Computed values

With PBEsol, we obtain for BiO2Sr2Te3Y (Cm, No. 8) a unit cell volume of 485.2 Å³ and a number of atoms in the cell of 18.
With r2SCAN, we obtain for LaAg2Si2 (I4/mmm) a unit cell volume of 197.8 Å³, a number of atoms in the cell of 10 and a volume per atom of 19.78 Å³.
With PBE, we obtain for D03 AlCr3 (remark: doubtful) a unit cell volume (Z = 4) of 206.8 Å³.
With MACE-MPA-0+D3(BJ) (machine-learned potential), we obtain for BrI (P21/c, No. 14) a unit cell volume of 627.6 Å³ and a number of atoms in the cell of 16.
Calculations on Ge2IrRuSr (I-4m2, No. 119) with r2SCAN yield a unit cell volume (10 atoms) of 191.1 Å³ and a volume per atom of 19.11 Å³.
With PBEsol, we obtain for AgAu3Bi2In2 (Pmm2, No. 25) a unit cell volume (Z = 1) of 175.4 Å³.
Calculations on Ge2NiPdPt2 (P3m1, No. 156) with r2SCAN yield a unit cell volume of 90.45 Å³ and a number of atoms in the cell of 6.
Calculations on AlBe2LiS4 (I-42m, No. 121) with r2SCAN yield a unit cell volume (16 atoms) of 267.7 Å³.
With HSE06, we obtain for MoTa10W (P-1, No. 2) a unit cell volume of 212.0 Å³ and a number of formula units Z of 1.
With PBE, we obtain for monoclinic HfO2 (P21/c) a unit cell volume (Z = 4) of 140.8 Å³.
With PET-MAD-S 1.6+D3(BJ) (machine-learned potential), we obtain for CsAu2As (Cmcm) a unit cell volume of 514.8 Å³ and a number of atoms in the cell of 16.
With EAM (force field), we obtain for Ta3W2Mo (Cmmm) a unit cell volume of 201.5 Å³, a number of formula units Z of 2 and a volume per atom of 16.79 Å³.
Calculations on AsNi5Sc (P4/mmm, No. 123) with r2SCAN yield a unit cell volume (7 atoms) of 89.04 Å³.
With HISS, we obtain for PdAuAgIn (I-4m2) a unit cell volume of 139.3 Å³ and a number of formula units Z of 2.
Calculations on Au3GeK (P4mm, No. 99) with PBE yield a unit cell volume (5 atoms) of 120.5 Å³.
With PET-OMat-S (machine-learned potential), we obtain for Pt5RhTa6 (Immm, No. 71) a unit cell volume (24 atoms) of 391.8 Å³ and a volume per atom of 16.33 Å³.